DFT results

* CdSnPAs in No. 160: MACE-MPA-0 (machine-learned potential) elastic stiffness constant C44 11.35 GPa, isotropic Poisson ratio (VRH) 0.346, longitudinal acoustic velocity (polycrystalline average) 3.633 km/s, vt (polycrystal) 1.761 km/s, θD from the mean sound velocity 194.2 K
* Ru3GeSi2 in No. 123: PET-MAD-S 1.6 (machine-learned potential) elastic stiffness constant C44 102.0 GPa, isotropic Poisson ratio (VRH) 0.265, longitudinal acoustic velocity (polycrystalline average) 6.384 km/s, vt (polycrystal) 3.609 km/s, θD from the mean sound velocity 510.8 K
* Mg2La2Sb2N in No. 139: PET-OMAD-S (machine-learned potential) elastic stiffness constant C44 6.06 GPa, isotropic Poisson ratio (VRH) 0.351, longitudinal acoustic velocity (polycrystalline average) 3.932 km/s, vt (polycrystal) 1.884 km/s, θD from the mean sound velocity 220.6 K
* NaLuPo2 in R-3m: PET-MAD-S 1.6 (machine-learned potential) elastic stiffness constant C44 16.40 GPa, isotropic Poisson ratio (VRH) 0.234, longitudinal acoustic velocity (polycrystalline average) 2.694 km/s, vt (polycrystal) 1.587 km/s, θD from the mean sound velocity 164.4 K